Calculations on Mo1 S1 Se1 (P-6m2) with r2SCAN+SOC (remark: The undoped crystal's own electrons and holes change the coefficient by 10 μV/K or more up to 10¹⁸ per cm³ at 600 K and up to 10¹⁹ at 900 K, and the second set's often at heavier doping and lower temperature too. Those values hang on the gap, and on giving electrons and holes the same relaxation time. r2SCAN usually makes a gap too narrow. HSE06 gives these bands a gap of 0.97 eV) yield an intrinsic σ/τ at 600 K of 0.014 ×10¹⁸ per Ω m s and an intrinsic σ/τ at 900 K of 0.20 ×10¹⁸ per Ω m s. With r2SCAN+SOC, we obtain for Ag1 B1 Se2 (C2/c) an intrinsic σ/τ at 900 K of 0.0026 ×10¹⁸ per Ω m s. With r2SCAN+SOC, we obtain for Sn1 Sr1 Zn1 (P63/mmc) (remark: The undoped crystal's own electrons and holes change the coefficient by 10 μV/K or more up to 10²⁰ per cm³ at 300 K, up to 10²⁰ at 600 K and up to 10²⁰ at 900 K, and the second set's often at heavier doping and lower temperature too. Those values, of which some even have their sign reversed, hang on the overlap, and on giving electrons and holes the same relaxation time. r2SCAN can close a real gap. HSE06 gives these bands no gap) an intrinsic σ/τ at 300 K of 28 ×10¹⁸ per Ω m s, an intrinsic σ/τ at 600 K of 33 ×10¹⁸ per Ω m s and an intrinsic σ/τ at 900 K of 40 ×10¹⁸ per Ω m s. Calculations on Mo1 N2 Zn1 (P63/mmc) with HSE06+SOC yield an intrinsic σ/τ along the a axis at 600 K of 0.00060 ×10¹⁸ per Ω m s, an intrinsic σ/τ along the a axis at 900 K of 0.025 ×10¹⁸ per Ω m s, an intrinsic σ/τ along c at 600 K of 0.00067 ×10¹⁸ per Ω m s and an intrinsic σ/τ along c at 900 K of 0.028 ×10¹⁸ per Ω m s. Calculations on K1 Nd1 Te2 (R-3m) with r2SCAN+SOC yield an intrinsic σ/τ at 600 K of 3.6e-05 ×10¹⁸ per Ω m s and an intrinsic σ/τ at 900 K of 0.0037 ×10¹⁸ per Ω m s. With r2SCAN+SOC, we obtain for Ba2P7Br (P21/m) an intrinsic conductivity normalised by the scattering time τ along the axis of highest σ at 900 K of 0.00053 ×10¹⁸ per Ω m s, a second-largest eigenvalue of the σ/τ tensor at zero doping and 900 K of 0.00011 ×10¹⁸ per Ω m s and an undoped σ/τ along the least conducting axis at 900 K of 8.2e-05 ×10¹⁸ per Ω m s. Calculations on Ge1 Te4 Zr1 (Cmc21) with HSE06+SOC yield an intrinsic σ/τ at 300 K of 7.4e-06 ×10¹⁸ per Ω m s, an intrinsic σ/τ at 600 K of 0.0089 ×10¹⁸ per Ω m s and an intrinsic σ/τ at 900 K of 0.13 ×10¹⁸ per Ω m s. Calculations on Ag3 Cs1 S2 (C2/m) with r2SCAN+SOC (remark: The undoped crystal's own electrons and holes change the coefficient by 10 μV/K or more up to 10¹⁸ per cm³ at 600 K and up to 10¹⁹ at 900 K, and the second set's often at heavier doping and lower temperature too. Those values, of which some even have their sign reversed, hang on the gap, and on giving electrons and holes the same relaxation time. r2SCAN usually makes a gap too narrow. HSE06 gives these bands a gap of 1.31 eV) yield an intrinsic σ/τ at 600 K of 0.0050 ×10¹⁸ per Ω m s and an intrinsic σ/τ at 900 K of 0.090 ×10¹⁸ per Ω m s. Calculations on NbIrS4 (Pmn21) with r2SCAN+SOC (remark: The undoped crystal's own electrons and holes change the coefficient by 10 μV/K or more up to 10¹⁸ per cm³ at 300 K, up to 10²⁰ at 600 K and up to 10²⁰ at 900 K, and the second set's often at heavier doping and lower temperature too. Those values, of which some even have their sign reversed, hang on the gap, and on giving electrons and holes the same relaxation time. r2SCAN usually makes a gap too narrow. HSE06 gives these bands a gap of 0.85 eV) yield an intrinsic σ/τ along the a axis at 300 K of 0.0082 ×10¹⁸ per Ω m s, an intrinsic σ/τ along the a axis at 600 K of 0.72 ×10¹⁸ per Ω m s, an intrinsic σ/τ along the a axis at 900 K of 3.9 ×10¹⁸ per Ω m s, an intrinsic b-axis conductivity per unit relaxation time (σb/τ) at T = 300 K of 0.0028 ×10¹⁸ per Ω m s, an intrinsic b-axis conductivity per unit relaxation time (σb/τ) at T = 600 K of 0.17 ×10¹⁸ per Ω m s and an intrinsic b-axis conductivity per unit relaxation time (σb/τ) at T = 900 K of 0.62 ×10¹⁸ per Ω m s. Calculations on Ag2 Cd1 Se2 Sn1 Te2 (Fmm2) with HSE06+SOC yield an intrinsic σ/τ along c at 300 K of 0.00075 ×10¹⁸ per Ω m s, an intrinsic σ/τ along c at 600 K of 0.069 ×10¹⁸ per Ω m s and an intrinsic σ/τ along c at 900 K of 0.41 ×10¹⁸ per Ω m s. With HSE06+SOC, we obtain for Ag2 Se1 Te3 Y2 (Cm) an intrinsic conductivity normalised by the scattering time τ along the axis of highest σ at 600 K of 3.5e-05 ×10¹⁸ per Ω m s, an intrinsic conductivity normalised by the scattering time τ along the axis of highest σ at 900 K of 0.0035 ×10¹⁸ per Ω m s, a second-largest eigenvalue of the σ/τ tensor at zero doping and 600 K of 2.8e-05 ×10¹⁸ per Ω m s, a second-largest eigenvalue of the σ/τ tensor at zero doping and 900 K of 0.0026 ×10¹⁸ per Ω m s, an undoped σ/τ along the least conducting axis at 600 K of 1.5e-05 ×10¹⁸ per Ω m s and an undoped σ/τ along the least conducting axis at 900 K of 0.0015 ×10¹⁸ per Ω m s. With r2SCAN+SOC, we obtain for Ba3 Ca1 Sr2 Te6 (C2/m) an intrinsic conductivity normalised by the scattering time τ along the axis of highest σ at 900 K of 0.00025 ×10¹⁸ per Ω m s, a second-largest eigenvalue of the σ/τ tensor at zero doping and 900 K of 0.00025 ×10¹⁸ per Ω m s and an undoped σ/τ along the least conducting axis at 900 K of 0.00024 ×10¹⁸ per Ω m s. With r2SCAN+SOC, we obtain for Cu2 Ge1 Hg1 S2 Se2 (C2) (remark: The undoped crystal's own electrons and holes change the coefficient by 10 μV/K or more up to 10¹⁹ per cm³ at 300 K, up to 10²⁰ at 600 K and up to 10²⁰ at 900 K, and the second set's often at heavier doping and lower temperature too. Those values, of which some even have their sign reversed, hang on the gap, and on giving electrons and holes the same relaxation time. r2SCAN usually makes a gap too narrow. HSE06 gives these bands a gap of 0.74 eV) an undoped σ/τ along the least conducting axis at 300 K of 0.21 ×10¹⁸ per Ω m s, an undoped σ/τ along the least conducting axis at 600 K of 0.97 ×10¹⁸ per Ω m s and an undoped σ/τ along the least conducting axis at 900 K of 2.3 ×10¹⁸ per Ω m s. With r2SCAN+SOC, we obtain for Tl2Pt2O7 (Fd-3m) (remark: The undoped crystal's own electrons and holes change the coefficient by 10 μV/K or more up to 10¹⁹ per cm³ at 900 K, and the second set's often at heavier doping and lower temperature too. Those values hang on the gap, and on giving electrons and holes the same relaxation time. r2SCAN usually makes a gap too narrow. HSE06 gives these bands a gap of 1.70 eV) an intrinsic σ/τ at 600 K of 0.0010 ×10¹⁸ per Ω m s and an intrinsic σ/τ at 900 K of 0.031 ×10¹⁸ per Ω m s. With r2SCAN+SOC, we obtain for SrCu2SiSe4 (I222) (remark: The undoped crystal's own electrons and holes change the coefficient by 10 μV/K or more up to 10¹⁸ per cm³ at 900 K, and the second set's often at heavier doping and lower temperature too. Those values hang on the gap, and on giving electrons and holes the same relaxation time. r2SCAN usually makes a gap too narrow. HSE06 gives these bands a gap of 1.31 eV) an intrinsic σ/τ at 300 K of 2.8e-06 ×10¹⁸ per Ω m s, an intrinsic σ/τ at 600 K of 0.0046 ×10¹⁸ per Ω m s and an intrinsic σ/τ at 900 K of 0.068 ×10¹⁸ per Ω m s. With HSE06+SOC, we obtain for Ag2 C1 O3 (P21/m) an intrinsic σ/τ at 900 K of 8.4e-05 ×10¹⁸ per Ω m s.